r²SCAN predicts that Rb$_2$SiTeSeS in C2/m, #12 has a r2SCAN gap without the coupling of 2.49 eV.
r²SCAN gives HgK$_2$Br$_2$Cl$_2$ in Pbam, #55 a r2SCAN gap without the coupling of 2.60 eV.
r²SCAN predicts that InBiBr$_6$ in C2, #5 has a r2SCAN gap without the coupling of 2.96 eV.
r²SCAN predicts that RaSr2S3 in P-3m1 has a r2SCAN gap without the coupling of 2.71 eV.
r²SCAN gives C$_{11}$H$_{15}$N$_5$S in P$\bar{1}$, #2 a r2SCAN gap without the coupling of 3.14 eV.
r²SCAN predicts that AcRb$_2$SbTe$_4$ in P2/m, #10 has a r2SCAN gap without the coupling of 1.45 eV.
r²SCAN predicts that C$_{13}$H$_9$N$_3$O$_6$S$_4$ in P$\bar{1}$, #2 has a r2SCAN gap without the coupling of 0.40 eV.
r²SCAN gives C$_7$H$_6$O$_4$ in P$\bar{1}$, #2 a r2SCAN gap without the coupling of 2.60 eV.
r²SCAN predicts that Ba$_4$P$_3$ in Pbam, #55 has a r2SCAN gap without the coupling of 0.96 eV.
r²SCAN gives MgSe in I4/m, #87 a r2SCAN gap without the coupling of 3.43 eV. Experiment gives MgSe (zinc blende, F-43m) a band gap of 4.05 eV (300 K).
r²SCAN predicts that Cu$_2$SrGeS$_4$ in I$\bar{4}$2m, #121 has a r2SCAN gap without the coupling of 1.13 eV. Measurements on Cu2SrGeS4 (trigonal) find a band gap of 2.8 eV.
r²SCAN predicts that wurtzite-stannite ZnCu$_2$GeS$_4$ in Pmn2$_1$, #31 has a r2SCAN gap without the coupling of 0.91 eV. In the lab, ZnCu2GeS4 (Pmn21) shows a band gap of 2.0 eV (orthorhombic).
r²SCAN predicts that C$_9$H$_{17}$CoN$_6$ in P$\bar{1}$, #2 has a r2SCAN gap without the coupling of 3.53 eV.
r²SCAN predicts that KPH2Cl8 in P-1 has a r2SCAN gap without the coupling of 2.36 eV.
r²SCAN gives RaPb2O2Te in P21/m a r2SCAN gap without the coupling of 1.86 eV.
r²SCAN gives ScFr$_2$F$_5$ in P4/mmm, #123 a r2SCAN gap without the coupling of 6.72 eV.
r²SCAN predicts that AcLiFr$_2$Br$_6$ in Fm$\bar{3}$m, #225 has a r2SCAN gap without the coupling of 4.93 eV.
r²SCAN predicts that MgTe in Pm$\bar{3}$n, #223 has a r2SCAN gap without the coupling of 2.81 eV. In experiments on MgTe (zincblende, F-43m), the band gap is 3.4 eV (direct, low temperature).
r²SCAN gives AlTlCs$_2$F$_6$ in Fm$\bar{3}$m, #225 a r2SCAN gap without the coupling of 6.08 eV.
r²SCAN predicts that CeCdCl6 in C2/m has a r2SCAN gap without the coupling of 1.59 eV.
r²SCAN predicts that Sc2HfS5 in Cmcm has a r2SCAN gap without the coupling of 1.76 eV.
r²SCAN predicts that AgNO$_3$ in P2$_1$2$_1$2, #18 has a r2SCAN gap without the coupling of 2.50 eV.